First-principles data

face-centered cubic Ti was studied in PBE, where its conventional cell volume (4 atoms) equals 69.60 Å³. PbSnSeTe [R3m, #160] was studied in PET-OMat-S (machine-learned potential), where its conventional cell volume (hexagonal axes, 12 atoms) equals 379.1 Å³. SiBi$_{3}$O$_{7}$ [C222$_{1}$, #20] was studied in r2SCAN, where its conventional cell volume (44 atoms) equals 580.7 Å³. ZnGe [Cmc2$_{1}$, #36] was studied in PET-OMAD-S (machine-learned potential), where its conventional cell volume equals 156.7 Å³ and its number of atoms in the cell equals 8.